Computed values

Crystal; Space group; Case; Functional; Remark; Result
Y2ZnO4; C2/m; nitrogen-on-oxygen substitution, 4i site at (0.25, 0, 0.37), under the growth conditions most favorable for the defect; r2SCAN with HSE06 band edges; -; "formation energy E_f of the defect with charge 0 for a Fermi level at the top of the valence band 2.75 eV; formation energy E_f of the defect with charge -1 for a Fermi level at the top of the valence band 4.48 eV"
Bi4In2S9; P-3c1; interstitial S, in the growth that favours it most; r2SCAN+rVV10 with HSE06 band edges; further charges may be stable; formation energy E_f of the defect with charge 0 for a Fermi level at the top of the valence band 0.54 eV
bismuth diselenide; C2/m; antimony-on-selenium substitution, 4i site at (0.42, 0, 0.04), under the growth conditions most favorable for the defect; r2SCAN+rVV10 with HSE06 band edges; further charges may be stable; "formation energy E_f of the defect with charge +1 for a Fermi level at the top of the valence band 0.79 eV; formation energy E_f of the defect with charge -1 for a Fermi level at the top of the valence band 1.99 eV"
ZnO; P63mc; F on O's site, site 2a at 0 0 0.13, in the growth that favours it most; r2SCAN with HSE06 band edges; -; "formation energy E_f of the defect with charge +1 for a Fermi level at the top of the valence band -2.00 eV; formation energy E_f of the defect with charge 0 for a Fermi level at the top of the valence band 0.40 eV"
cubic barium stannate; Pm-3m; chlorine-on-oxygen substitution, in the growth regime where the defect forms most readily; r2SCAN with HSE06 band edges; further charges may be stable; formation energy E_f of the defect with charge 0 for a Fermi level at the top of the valence band 2.90 eV
2H-molybdenum diselenide; -; hydrogen at an interstitial site, in the growth regime where the defect forms most readily; r2SCAN+rVV10 with HSE06 band edges; -; "formation energy E_f of the defect with charge +1 for a Fermi level at the top of the valence band 0.93 eV; formation energy E_f of the defect with charge 0 for a Fermi level at the top of the valence band 1.98 eV; formation energy E_f of the defect with charge -1 for a Fermi level at the top of the valence band 3.37 eV"
Al4Sb3As; P-43m; interstitial As, in the growth that favours it most; r2SCAN+rVV10 with HSE06 band edges; further charges may be stable; "formation energy E_f of the defect with charge +2 for a Fermi level at the top of the valence band 2.52 eV; formation energy E_f of the defect with charge +1 for a Fermi level at the top of the valence band 2.59 eV; formation energy E_f of the defect with charge -1 for a Fermi level at the top of the valence band 3.94 eV"
Si2(CN2)N2; Aea2; sulfur-on-nitrogen substitution, 8b site (0.03, 0.09, 0.06), in equilibrium with the compound's decomposition products; r2SCAN with HSE06 band edges; -; "formation energy E_f of the defect with charge +1 for a Fermi level at the top of the valence band -0.17 eV; formation energy E_f of the defect with charge 0 for a Fermi level at the top of the valence band 2.45 eV; formation energy E_f of the defect with charge -1 for a Fermi level at the top of the valence band 6.15 eV"
Ag2Ta4O11; R-3c; carbon-on-oxygen substitution, Wyckoff position 36f (0.03, 0.28, 0.53), chemical potentials set by the host's decomposition products; r2SCAN with HSE06 band edges; further charges may be stable; "formation energy E_f of the defect with charge +2 for a Fermi level at the top of the valence band 4.69 eV; formation energy E_f of the defect with charge 0 for a Fermi level at the top of the valence band 9.47 eV; formation energy E_f of the defect with charge -1 for a Fermi level at the top of the valence band 11.42 eV; formation energy E_f of the defect with charge -2 for a Fermi level at the top of the valence band 13.67 eV"
pre-perovskite PbTiO3; I4/m; Al on Ti's site, in the growth that favours it most; r2SCAN with HSE06 band edges; further charges may be stable; formation energy E_f of the defect with charge -1 for a Fermi level at the top of the valence band 2.01 eV
Cu3VSe4; P-43m; V vacancy, in the growth that favours it most; r2SCAN with HSE06 band edges; further charges may be stable; "formation energy E_f of the defect with charge -1 for a Fermi level at the top of the valence band 2.48 eV; formation energy E_f of the defect with charge -2 for a Fermi level at the top of the valence band 3.73 eV; formation energy E_f of the defect with charge -3 for a Fermi level at the top of the valence band 5.49 eV; formation energy E_f of the defect with charge -4 for a Fermi level at the top of the valence band 7.84 eV; formation energy E_f of the defect with charge -5 for a Fermi level at the top of the valence band 9.88 eV"
monoclinic lanthanum tantalate; P21/c; titanium-on-tantalum substitution, in the growth regime where the defect forms most readily; r2SCAN with HSE06 band edges; -; "formation energy E_f of the defect with charge -1 for a Fermi level at the top of the valence band 2.83 eV; formation energy E_f of the defect with charge -2 for a Fermi level at the top of the valence band 7.26 eV"
CdZnGe2P4; I-4; aluminum-on-zinc substitution, in the growth regime where the defect forms most readily; r2SCAN with HSE06 band edges; further charges may be stable; formation energy E_f of the defect with charge +1 for a Fermi level at the top of the valence band -0.69 eV
HgGa4Sb4Te; R3m; cobalt-on-gallium substitution, under growth conditions most conducive to the defect, on the 3a site at (0, 0, 0.2); r2SCAN+rVV10 with HSE06 band edges; further charges may be stable; "formation energy E_f of the defect with charge -1 for a Fermi level at the top of the valence band 1.76 eV; formation energy E_f of the defect with charge -2 for a Fermi level at the top of the valence band 2.49 eV"
CuZn2AlS4; I-42m; missing zinc atom, in the growth regime where the defect forms most readily; r2SCAN with HSE06 band edges; further charges may be stable; "formation energy E_f of the defect with charge 0 for a Fermi level at the top of the valence band 2.00 eV; formation energy E_f of the defect with charge -1 for a Fermi level at the top of the valence band 2.11 eV; formation energy E_f of the defect with charge -2 for a Fermi level at the top of the valence band 3.46 eV"
dysprosia; P-3m1; magnesium-on-dysprosium substitution, in the growth regime where the defect forms most readily; r2SCAN with HSE06 band edges; further charges may be stable; "formation energy E_f of the defect with charge +1 for a Fermi level at the top of the valence band 1.58 eV; formation energy E_f of the defect with charge 0 for a Fermi level at the top of the valence band 1.83 eV; formation energy E_f of the defect with charge -1 for a Fermi level at the top of the valence band 2.81 eV"
BaAg2PdF6; C2/m; strontium-on-silver substitution, in the growth regime where the defect forms most readily; r2SCAN with HSE06 band edges; further charges may be stable; "formation energy E_f of the defect with charge +1 for a Fermi level at the top of the valence band -0.05 eV; formation energy E_f of the defect with charge 0 for a Fermi level at the top of the valence band 1.71 eV"
bismuth orthoborate; P21/c; carbon-on-oxygen substitution, 4e position (0.43, 0.61, 0.33), grown under conditions most conducive to this defect; r2SCAN with HSE06 band edges; further charges may be stable; "formation energy E_f of the defect with charge +2 for a Fermi level at the top of the valence band 1.48 eV; formation energy E_f of the defect with charge +1 for a Fermi level at the top of the valence band 3.05 eV; formation energy E_f of the defect with charge 0 for a Fermi level at the top of the valence band 5.04 eV; formation energy E_f of the defect with charge -1 for a Fermi level at the top of the valence band 7.27 eV"
Ta9VO25; I-4; hydrogen at an interstitial site, in the growth regime where the defect forms most readily; r2SCAN with HSE06 band edges; further charges may be stable; formation energy E_f of the defect with charge +1 for a Fermi level at the top of the valence band -2.46 eV
CuHg2BS4; I-4; nitrogen-on-sulfur substitution, in the growth regime where the defect forms most readily; r2SCAN with HSE06 band edges; -; "formation energy E_f of the defect with charge +3 for a Fermi level at the top of the valence band 4.50 eV; formation energy E_f of the defect with charge +1 for a Fermi level at the top of the valence band 3.69 eV; formation energy E_f of the defect with charge -1 for a Fermi level at the top of the valence band 4.38 eV"
CaLaGa3S7; P21; silicon-on-gallium substitution, under growth conditions most conducive to the defect, on the 2a site at (0.45, 0.5, 0.9); r2SCAN with HSE06 band edges; -; "formation energy E_f of the defect with charge +1 for a Fermi level at the top of the valence band -1.52 eV; formation energy E_f of the defect with charge -1 for a Fermi level at the top of the valence band 3.61 eV"
HgZn2S3; Fdd2; fluorine-on-sulfur substitution, 16b (0.02 0.42 0.62), allowed μi giving the lowest defect E_form; r2SCAN with HSE06 band edges; -; "formation energy E_f of the defect with charge +1 for a Fermi level at the top of the valence band -0.44 eV; formation energy E_f of the defect with charge 0 for a Fermi level at the top of the valence band 1.45 eV; formation energy E_f of the defect with charge -1 for a Fermi level at the top of the valence band 2.57 eV"
zincblende GeSi; -; arsenic at an interstitial site, in the growth regime where the defect forms most readily; r2SCAN with HSE06 band edges; -; "formation energy E_f of the defect with charge 0 for a Fermi level at the top of the valence band 4.14 eV; formation energy E_f of the defect with charge -1 for a Fermi level at the top of the valence band 4.77 eV; formation energy E_f of the defect with charge -2 for a Fermi level at the top of the valence band 6.47 eV; formation energy E_f of the defect with charge -3 for a Fermi level at the top of the valence band 7.70 eV"
indium titanate; Pnma; missing titanium atom, in the growth regime where the defect forms most readily; r2SCAN with HSE06 band edges; -; "formation energy E_f of the defect with charge +4 for a Fermi level at the top of the valence band 0.76 eV; formation energy E_f of the defect with charge +3 for a Fermi level at the top of the valence band 1.44 eV; formation energy E_f of the defect with charge +1 for a Fermi level at the top of the valence band 4.44 eV; formation energy E_f of the defect with charge 0 for a Fermi level at the top of the valence band 6.30 eV; formation energy E_f of the defect with charge -1 for a Fermi level at the top of the valence band 8.32 eV; formation energy E_f of the defect with charge -4 for a Fermi level at the top of the valence band 15.74 eV"